We ran DFT-PBEsol on AgP2 in P21/c and found that its cell volume is 219.2 Å³ and its number of atoms in the cell is 12.
We ran BEEF-vdW on ScMo(BO3)2 in C2/c and found that its cell volume (80 atoms) is 827.2 Å³ and its volume per atom is 10.34 Å³.
When zinc-blende GaAs in F-43m is calculated with GFN1-xTB (tight binding), the cell volume is 192.8 Å³ and the number of formula units Z is 4.
When wurtzite BeTe is calculated with DFT-r2SCAN, the cell volume is 90.81 Å³ and the number of atoms in the cell is 4.
We ran DFT-PBE on Rh2Be15Ga2 in P-6m2 and found that its cell volume (Z = 1) is 176.7 Å³.
When Ba3MoO6 in R-3 is calculated with PET-MAD-S 1.6+D3(BJ) (machine-learned potential), the cell volume (hexagonal axes) is 1089 Å³ and the number of formula units Z is 6.
We ran DFT-PBE on zinc-blende GaSb in F-43m and found that its cell volume is 239.8 Å³ and its number of atoms in the cell is 8.
We ran DFT-r2SCAN on SrNbVO6 in P21212 and found that its cell volume is 496.8 Å³ and its number of atoms in the cell is 36.
We ran r2SCAN+U on MoO(PO4) in Pnma and found that its cell volume (28 atoms) is 358.7 Å³ and its volume per atom is 12.81 Å³.
When TaNb2TiN4 in P3m1 is calculated with PET-MAD-S 1.6 (machine-learned potential), the cell volume (8 atoms) is 84.68 Å³.
We ran PET-OMat-S (machine-learned potential) on Cd3SSe2 in C2/m and found that its cell volume is 550.6 Å³ and its number of atoms in the cell is 24.
We ran DFT (LDA) on GaAlP2 in P3m1 and found that its cell volume is 80.34 Å³ and its number of atoms in the cell is 4.